Calculated properties

crystal; space group; case; method; remark; result
C3H2KN5O5; P2_1/c; -; r2SCAN+rVV10; -; "average K Bader charge 0.89 e; average C Bader charge 1.28 e; average O Bader charge -0.66 e; average N Bader charge -0.49 e; average H Bader charge 0.50 e"
MgHgO2; C2/c; -; r²SCAN; doubtful; harmonic mean of the directional hole effective masses 1.099 m₀
AcSb2; C2/m; -; r2SCAN+rVV10; -; magnetization M 0.0 μ_B/atom
In2Ga3AsSb4(010) surface; Imm2; film thickness 4.4 Å; HSE; -; surface EA 4.0 eV
Ag5Cr2F12; C2/m; -; r2SCAN+U; -; calculated smallest direct gap 0.71 eV
sodium orthostannate; P-1; -; r²SCAN; -; "modulus of elasticity in shear 26.6 GPa; modulus of elasticity in tension 68.5 GPa; Poisson's ratio σ 0.29; volumetric mass density 3.42 g cm⁻³; bulk modulus under hydrostatic loading 53.5 GPa; universal anisotropy 0.27"
LaHfAs2; R-3m; -; rMS-RPBEl; -; enthalpy of formation -1.3 eV atom⁻¹
Cu2InAlSe4; I-4; -; r²SCAN; -; lattice thermal conductivity along the most conductive direction at 300 K (BTE, r2SCAN) 5.28 W/m-K
CuNiCoO4; C2/m; -; r2SCAN+U; -; "mean Bader basin volume V_Bader of Cu 10.8 Å³; mean Bader basin volume V_Bader of Ni 7.5 Å³; mean Bader basin volume V_Bader of Co 7.1 Å³; mean Bader basin volume V_Bader of O 10.4 Å³"
Mn5Pd4Ga3; P4/mmm; -; r²SCAN; -; V/N 14 Å3/atom
Ba2CaC6O6N6; R-3; Ca-site Er (ErCa), at the chemical potentials of the host's decomposition phases; r2SCAN with HSE06 band edges; -; defect formation energy at mid-gap 0.47 eV
La4InBiO; Cmcm; -; r2SCAN+rVV10; -; V/N 30 Å3/atom
A15 Ti3Ir; Pm-3n; Ti-site Sc (ScTi), substituted fraction x = 1/24; PET-OMat-S (machine-learned potential); -; ΔE_sub 0.7 eV
ZrNbCo2(10-1) surface; P2_1/m; top layer Co, then Zr; r²SCAN; -; workfunction 3.8 eV
Pm-3m LaPd3(111) on F-43m BAs(111)A, fit 3; -; -; r2SCAN+rVV10 with HSE06 band edges; this method failed a lab check: a barrier's change between two metals on one substrate; "barrier height Φ_Bn 1.20 eV; barrier height Φ_Bp 0.558 eV"
glassy Al17.2Zn14.6In11.2O57.1; -; -; r2SCAN+rVV10; a learned potential made the glass; "average Born effective charge of Al 2.76 e; average Born effective charge of In 3.15 e; average Born effective charge of O -1.99 e; average Born effective charge of Zn 2.11 e"